Q: What does r2SCAN+U give for MnCrO4 (space group C2/m)?
A: The unit cell volume is 622.6 Å³ and the number of atoms in the cell is 48.

Q: What does r2SCAN+rVV10 give for Zr5Te6 (space group P-3m1)?
A: The unit cell volume (33 atoms) is 852.1 Å³.

Task: estimate the DFT (r2SCAN) result for LuIrB4 (space group Cmmm).
Answer: unit cell volume (24 atoms) 238.6 Å³

Task: estimate the optB88-vdW result for WPI (space group P-6m2).
Answer: unit cell volume 130.3 Å³, number of formula units Z 2 and volume per atom 21.71 Å³